Calculated properties

- Sc₃Mn₄Ge₄ (Immm): r2SCAN mean Bader atomic volume of scandium 11.9 Å^3, mean Bader atomic volume of manganese 14.4 Å^3, mean Bader atomic volume of germanium 23.6 Å^3
- SrLa₂SnN₄ (Cmcm): r2SCAN mean Bader atomic volume of strontium 19.3 Å^3, mean Bader atomic volume of lanthanum 19.5 Å^3, mean Bader atomic volume of tin 14.9 Å^3, mean Bader atomic volume of nitrogen 18.1 Å^3
- RbMgScF₆ (Imma): r2SCAN mean Bader atomic volume of rubidium 30.1 Å^3, mean Bader atomic volume of magnesium 4.4 Å^3, mean Bader atomic volume of scandium 8.0 Å^3, mean Bader atomic volume of fluorine 16.2 Å^3
- Zr₅Nb₂ (I4/mmm): r2SCAN mean Bader atomic volume of zirconium 22.2 Å^3, mean Bader atomic volume of niobium 20.6 Å^3
- Sc₆C₂AsS₃ (C2/m): r2SCAN mean Bader atomic volume of scandium 10.2 Å^3, mean Bader atomic volume of carbon 19.1 Å^3, mean Bader atomic volume of arsenic 26.2 Å^3, mean Bader atomic volume of sulfur 24.6 Å^3
- Zn2InGa8 (Cm): r2SCAN mean Bader atomic volume of zinc 16.1 Å^3, mean Bader atomic volume of indium 24.2 Å^3, mean Bader atomic volume of gallium 19.0 Å^3
- Sr3MgIrO6 (R-3c): r2SCAN mean Bader atomic volume of strontium 16.0 Å^3, mean Bader atomic volume of magnesium 5.1 Å^3, mean Bader atomic volume of iridium 11.8 Å^3, mean Bader atomic volume of oxygen 14.0 Å^3
- C₁₃H₁₈N₂O₅ (P2₁): r2SCAN+rVV10 mean Bader atomic volume of carbon 8.0 Å^3, mean Bader atomic volume of hydrogen 5.6 Å^3, mean Bader atomic volume of oxygen 16.1 Å^3, mean Bader atomic volume of nitrogen 13.0 Å^3
- Sr₂NiPt₄Ge₃ (P-4m2): r2SCAN mean Bader atomic volume of strontium 17.3 Å^3, mean Bader atomic volume of nickel 13.7 Å^3, mean Bader atomic volume of platinum 23.8 Å^3, mean Bader atomic volume of germanium 16.1 Å^3
- Cs₂RbSr₂Br₇ (I4/mmm): r2SCAN+rVV10 mean Bader atomic volume of cesium 42.8 Å^3, mean Bader atomic volume of rubidium 35.3 Å^3, mean Bader atomic volume of strontium 18.3 Å^3, mean Bader atomic volume of bromine 46.6 Å^3
- La₃NiGe₂ (Pnma): r2SCAN mean Bader atomic volume of lanthanum 25.5 Å^3, mean Bader atomic volume of nickel 19.0 Å^3, mean Bader atomic volume of germanium 31.2 Å^3
- AgNi5Te8 (F-43m): r2SCAN mean Bader atomic volume of silver 23.2 Å^3, mean Bader atomic volume of nickel 13.5 Å^3, mean Bader atomic volume of tellurium 28.8 Å^3